Simulation summary

Q: What does r2SCAN meta-GGA give for Zr3Ru2IrGa3 [P-62m]?
A: The unscreened Drude plasma frequency ħω_p is 3.39 eV, the smallest principal value of unscreened ħω_p is 2.90 eV, the position of the lowest plasmon resonance is 17.41 eV, the fraction of incident sunlight absorbed by an opaque specimen is 46 %, the luminous transmittance of a 10 nm thick film is 20 % and the width of the hyperbolic frequency range is 0.00 eV.